[MS2] rock-salt CoO (space group Fm-3m) (remark: the mean of the levels into which its lower symmetry splits it): TO phonon frequency at Γ = 339 cm-1; vs lab value: zone-centre TO phonon = 347 cm⁻¹ (rock-salt, neutron scattering)
[optB88-vdW] cubic magnesium silicide: TO phonon frequency at Γ = 270 cm-1; vs lab value: zone-centre TO phonon = 278 cm⁻¹ (infrared absorption maximum)
[LDA] xenotime erbium orthophosphate (remark: the highest polar mode's): TO phonon frequency at Γ = 1069 cm-1
[B3LYP] ZnTe (space group F-43m): TO phonon frequency at Γ = 161 cm-1; vs lab value: zone-centre TO phonon = 177 cm⁻¹ (sphalerite)
[r²SCAN+rVV10] galena (lead(II) sulfide) (remark: from a repeat of the vibrations alone): TO phonon frequency at Γ = 63.3 cm-1; vs lab value: zone-centre TO phonon = 67 cm⁻¹ (NaCl type, 77 K)